First-principles data

According to r2SCAN meta-GGA, the (101) facet of L10 FePt [P4/mmm, #123] (terminated by FePt over FePt) has an outward relaxation of surface Pt atoms relative to the slab center of -0.14 angstrom and an outward relaxation of surface Fe atoms relative to the slab center of 0.12 angstrom.
According to r2SCAN meta-GGA, the (101) facet of orthorhombic CoSb$_2$ (terminated by Sb over Co) has an outward relaxation of surface Sb atoms relative to the slab center of -0.16 angstrom.
At the r2SCAN meta-GGA level, the (201) facet of monoclinic MnZr$_2$Se$_4$ [C2/m, #12] (terminated by Mn$_{0.5}$Se$_{0.5}$ (out of MnSe$_2$) over a half-occupied layer of Zr, a half-occupied layer of Se, a half-occupied layer of Se, a half-occupied layer of Zr, Mn$_{0.5}$Se$_{1.5}$ (out of MnSe$_2$) and Zr) shows an outward relaxation of surface Se atoms relative to the slab center of 0.09 angstrom and an outward relaxation of surface Mn atoms relative to the slab center of -0.10 angstrom.
At the r2SCAN meta-GGA level, the (110) facet of alpha-SnF$_2$ [C2/c, #15] (terminated by Sn over F and SnF$_3$) shows an outward relaxation of surface Sn atoms relative to the slab center of -0.08 angstrom.
According to r2SCAN meta-GGA, the (11$\bar{2}$0) facet of rhombohedral LiCa$_3$OsO$_6$ [R$\bar{3}$c, #167] (terminated by Ca$_2$O$_2$ over Ca) has an outward relaxation of surface O atoms relative to the slab center of -0.05 angstrom and an outward relaxation of surface Ca atoms relative to the slab center of -0.25 angstrom.
According to r2SCAN meta-GGA, the (01$\bar{1}$) facet of triclinic Y$_4$Zr$_3$O$_{12}$ [P$\bar{1}$, #2] (terminated by 2 O over O) has an outward relaxation of surface O atoms relative to the slab center of -0.05 angstrom.
According to r2SCAN meta-GGA, the (001) facet of monoclinic SrPO$_3$F [P2$_1$/c, #14] (terminated by O over OF) has an outward relaxation of surface O atoms relative to the slab center of -0.10 angstrom.
According to r2SCAN meta-GGA, the (10$\bar{1}$4) facet of rhombohedral ScHfN$_2$ [R$\bar{3}$m, #166] (terminated by ScHfN$_2$ over ScHfN$_2$) has an outward relaxation of surface N atoms relative to the slab center of 0.01 angstrom, an outward relaxation of surface Sc atoms relative to the slab center of -0.07 angstrom and an outward relaxation of surface Hf atoms relative to the slab center of -0.11 angstrom.